Calculated properties

NbWGe2Si2 in Cmmm by DFT (PBE) → conventional cell volume 180.8 Å³, number of formula units Z 2
Ba2Sr6Ca3 in Immm by r2SCAN meta-GGA → conventional cell volume (22 atoms) 1248 Å³
HfPtZn in P2_1/m by PET-OMat-S (machine-learned potential) → conventional cell volume 104.0 Å³, number of atoms in the cell 6
thallium tetrathiophosphate (Tl3PS4) in Pnma by PBE0 → conventional cell volume 923.5 Å³, number of formula units Z 4, volume per atom 28.86 Å³